HoWB4 (space group Pbam, #55), at 600 kelvin by DFT (r2SCAN) -> 100 × F_cubic/F_harmonic at classical thermal displacements 16, percentage contribution of four-phonon processes to the scattering of heat-carrying phonons 4, off-diagonal contribution to lattice thermal conductivity in percent 3
CrAu14Al (space group Amm2, #38) by DFT (r2SCAN) -> Cr 3d PDOS at E_F (states/eV/Cr atom) 0.43, Au 5d PDOS at E_F (states/eV/Au atom) 0.086, Al 3p PDOS at E_F (states/eV/Al atom) 0.39
Pd3Zn2Al2(0001) surface (space group R-3m, #166), 20.4 Å thick film by DFT (PBEsol) -> density of states within about 0.2 eV of the Fermi energy 0.309 states/eV per atom
SrAg2Se2 (space group P-3m1, #164) by DFT-LDA -> cell volume per atom 23 Å³/atom
cubic gallium arsenide (110) deposited on rhombohedral copper gallium oxide (01-12) by r2SCAN+rVV10 -> work of separation 0.553 J m-2, minimum distance across the interface d_min 2.05 Å, interface dipole 0.172 eV
Ag2Au3Zn (space group P4/mmm) by hybrid DFT (HSE06) -> frequency of the lowest Γ-point optical mode (negative values denote imaginary frequencies) 43.02 cm⁻¹
AgNiInF6 (space group P-31c, #163) by hybrid DFT (HSE06) -> computed smallest direct gap 3.75 eV
C12H16BrNO3 (space group P-1, #2) by r2SCAN+rVV10 -> E_above_hull 197 meV per atom, cohesive energy of the solid 4.65 eV per atom, theoretical density 1.70 g/cc